1. YV2Ge2 [I4/mmm, No. 139]: SevenNet-0 (machine-learned potential) lowest q = 0 optical phonon frequency ν_opt (minus sign if imaginary) 71.84 cm⁻¹
2. Nb8Ga [Fmmm]: DFT-r2SCAN lowest q = 0 optical phonon frequency ν_opt (minus sign if imaginary) 82.25 cm⁻¹
3. VIr2Zn [P4/mmm, No. 123], under biaxial strain of -1% in the (001) plane: PET-OMat-S (machine-learned potential) lowest q = 0 optical phonon frequency ν_opt (minus sign if imaginary) 78.65 cm⁻¹
4. ordered Ba0.5Sr0.5CaSn [Pmn21, No. 31]: DFT-r2SCAN lowest q = 0 optical phonon frequency ν_opt (minus sign if imaginary) 58.46 cm⁻¹
5. Rb2KTlI4 [P2/m], +2.4% uniaxial strain along [100]: DFT-r2SCAN lowest q = 0 optical phonon frequency ν_opt (minus sign if imaginary) 23.67 cm⁻¹, mean electronic dielectric constant ε∞ 3.114, long-wavelength refractive index n∞ averaged over polarisation directions 1.764
6. Hg6ZnS2Se5 [R3m, No. 160], shear strain of +2.25% between the [0001] and [1-100] directions: DFT-r2SCAN lowest q = 0 optical phonon frequency ν_opt (minus sign if imaginary) 13.00 cm⁻¹
7. TiNb3 [Immm, No. 71]: DFT-r2SCAN lowest q = 0 optical phonon frequency ν_opt (minus sign if imaginary) 112.7 cm⁻¹
8. PbCd3Se2S2 [C2, No. 5]: DFT-r2SCAN lowest q = 0 optical phonon frequency ν_opt (minus sign if imaginary) 34.98 cm⁻¹, mean electronic dielectric constant ε∞ 6.321, long-wavelength refractive index n∞ averaged over polarisation directions 2.514
9. Ga2SiS [I-42d, No. 122], +2% strain along [100], no Poisson relaxation: DFT-PBEsol lowest q = 0 optical phonon frequency ν_opt (minus sign if imaginary) 78.85 cm⁻¹
10. Fr2AgYBr2Cl4 [I4/mmm, No. 139]: DFT-r2SCAN lowest q = 0 optical phonon frequency ν_opt (minus sign if imaginary) 22.51 cm⁻¹, mean electronic dielectric constant ε∞ 3.164, long-wavelength refractive index n∞ averaged over polarisation directions 1.779, birefringence (ne − no) 0.041
11. ZnHg4Se2Te3 [I-4m2]: PET-MAD-S 1.6 (machine-learned potential) lowest q = 0 optical phonon frequency ν_opt (minus sign if imaginary) 22.05 cm⁻¹
12. VIrSn [F-43m, No. 216]: PET-OMat-S (machine-learned potential) lowest q = 0 optical phonon frequency ν_opt (minus sign if imaginary) 182.7 cm⁻¹, Tr(κL)/3 at 300 K 8.007 W/m-K, directionally averaged lattice thermal conductivity at 300 K without isotope scattering 8.071 W/m-K